DFT results

| formula | space group | theory | result |
|---|---|---|---|
| RhRuMnHf | F-43m | r²SCAN | size of the spin moment per manganese atom with spin-orbit interaction included 3.96 μ_B |
| NpPO4F | Pnma | r²SCAN+U | size of the spin moment per neptunium atom with spin-orbit interaction included 2.47 μ_B |
| Fe14IrGa | Cmmm | r²SCAN | size of the spin moment per iridium atom with spin-orbit interaction included 0.76 μ_B; net spin moment with SOC 38.33 μB per formula unit |
| CeNi2Sn | Pmma | r²SCAN | size of the spin moment per cerium atom with spin-orbit interaction included 0.74 μ_B |
| BiFeSc4 | C2/c | r²SCAN | size of the spin moment per scandium atom with spin-orbit interaction included 0.34 μ_B; size of the spin moment per iron atom with spin-orbit interaction included 1.92 μ_B; net spin moment with SOC 0.84 μB per formula unit |
| AuFe3O | Cmcm | r²SCAN | size of the spin moment per iron atom with spin-orbit interaction included 3.11 μ_B; size of the spin moment per oxygen atom with spin-orbit interaction included 0.23 μ_B; net spin moment with SOC 9.62 μB per formula unit |
| Pt2Ni5V2 | P-1 | r²SCAN | size of the spin moment per vanadium atom with spin-orbit interaction included 0.27 μ_B |
| AuPd6V2 | Fmmm | r²SCAN | size of the spin moment per vanadium atom with spin-orbit interaction included 1.71 μ_B |